Calculated properties

Task: estimate the r2SCAN+rVV10 with HSE06 band edges result for a Sb interstitial in ordered Ga0.5Al0.5Sb [I-42d].
Answer: emission width at 300 K (electron capture at charge 0) 0.20 eV

Q: What does r2SCAN with HSE06 band edges give for a N interstitial in γ-silicon nitride (remark: further charges may be stable)?
A: The emission width at 300 K (hole capture at charge -1) is 0.73 eV.

Task: estimate the r2SCAN with HSE06 band edges result for Fe on Ga's site in InGa3O6 [P-1] (site 2i at 0.42 0.69 0.82).
Answer: emission width at 300 K (electron capture at charge +1) 0.67 eV

Task: estimate the r2SCAN+rVV10 with HSE06 band edges result for Al on Zr's site in ZrSnF6 [P2/c] (remark: further charges may be stable).
Answer: emission width at 300 K (electron capture at charge 0) 0.80 eV

Q: What does r2SCAN with HSE06 band edges give for K replacing Ba in double perovskite Ba2CaTeO6 (remark: further charges may be stable)?
A: The emission width at 300 K (electron capture at charge 0) is 0.71 eV.

Q: What does r2SCAN+rVV10 with HSE06 band edges give for O replacing As in ordered AlSb0.5As0.5 [I-42d] (remark: further charges may be stable)?
A: The emission width at 300 K (hole capture at charge 0) is 0.38 eV.

Q: What does r2SCAN with HSE06 band edges give for interstitial O in Hf3SiO8 [I-42m]?
A: The emission width at 300 K (electron capture at charge +1) is 0.81 eV.

Q: What does r2SCAN with HSE06 band edges give for N replacing Se in La2O2Se (lanthanum oxyselenide) [P-3m1]?
A: The emission width at 300 K (electron capture at charge 0) is 0.53 eV.

Q: What does r2SCAN+rVV10 with HSE06 band edges give for I replacing Se in Rb3GePSe7 [P-1] (Wyck. 2i, x/a = 0.47, y/b = 0.48, z/c = 0.7)?
A: The emission width at 300 K (hole capture at charge -1) is 0.37 eV.

Q: What does DD-RSH-CAM give for Mg on In's site in hexagonal InGaO3 [P63/mmc]?
A: The emission width at 300 K (electron capture at charge 0) is 0.71 eV.

Task: estimate the r2SCAN with HSE06 band edges result for a Mg interstitial in L-Mg2NF (remark: further charges may be stable).
Answer: emission width at 300 K (hole capture at charge 0) 0.58 eV

Q: What does r2SCAN with HSE06 band edges give for Mg replacing Li in lithium tantalum oxide Li8Ta2O9 [P-1] (Wyck. 2i, x/a = 0.29, y/b = 0.63, z/c = 0.05) (remark: further charges may be stable)?
A: The emission width at 300 K (hole capture at charge 0) is 0.72 eV.